Calculated properties

## Mo$_{2}$Ru$_{3}$Ni (Cm)
SevenNet-0 (machine-learned potential) results
volume of the conventional unit cell: 168.5 Å³
number of atoms in the cell: 12

## VCrC (P$\bar{3}$1m)
PBEsol results
conventional cell volume (Z = 6): 181.0 Å³

## Au3Zn (P-6m2)
rMS-RPBEl results
unit cell volume (Z = 1): 65.76 Å³

## PdAgGa$_{2}$ (P4/mmm)
WC results
cell volume: 61.79 Å³
number of atoms in the cell: 4

## HfTlAlBi$_{2}$ (P$\bar{4}$m2)
PBE results
unit cell volume (Z = 1): 165.3 Å³
volume per atom: 33.07 Å³

## Pd$_{8}$Sn (I4/mmm)
r2SCAN results
volume of the unit cell (18 atoms): 276.5 Å³

## K₂PbNpSe₄ (P2/m, #10)
r²SCAN+rVV10 results
unit-cell volume: 242.4 Å³
number of atoms in the cell: 8

## Ga$_{2}$S$_{3}$ (R$\bar{3}$m)
optB86b-vdW results
conventional cell volume (hexagonal axes): 285.0 Å³
number of formula units Z: 3

## Ag$_{3}$Mn$_{3}$VTe$_{8}$ (R$\bar{3}$m)
PET-OMat-S (machine-learned potential) results
cell volume (hexagonal axes): 1151 Å³
number of atoms in the cell: 45
volume per atom: 25.59 Å³

## Ba$_{3}$Y$_{2}$O$_{5}$F$_{2}$ (I4/mmm)
r2SCAN results
cell volume V: 435.1 Å³
number of atoms in the cell: 24

## Ga$_{3}$AlAs$_{2}$Sb$_{2}$ (P3m1)
PET-MAD-S 1.6 (machine-learned potential) results
unit cell volume (8 atoms): 206.6 Å³

## Ruddlesden-Popper Ba$_{2}$SnO$_{4}$ (I4/mmm)
r2SCAN results
unit cell volume: 230.6 Å³
number of atoms in the cell: 14

## La$_{2}$YAlO$_{6}$ (I4/m)
r2SCAN results
unit cell volume: 258.9 Å³
number of formula units Z: 2

## RbInCl₂F₂ (P4/mmm, #123)
r²SCAN+rVV10 results
volume of the conventional unit cell (Z = 1): 143.6 Å³
volume per atom: 23.93 Å³

## Ba$_{2}$PtNiS$_{6}$ (Fm$\bar{3}$m)
PET-MAD-S 1.6 (machine-learned potential) results
volume of the unit cell: 853.8 Å³
number of atoms in the cell: 40

## Mg$_{3}$In$_{2}$Se$_{6}$ (R3)
r²SCAN+rVV10 results
cell volume V (hexagonal axes): 913.4 Å³
number of formula units Z: 3
volume per atom: 27.68 Å³